First-principles data

| Compound | Space group | Method | Energy relative to the Immm structure [meV/atom] |
|---|---|---|---|
| Al₂ZnCu₃ | Imma, orthorhombic | PET-MAD-S 1.6 (machine-learned potential) | -3.37 |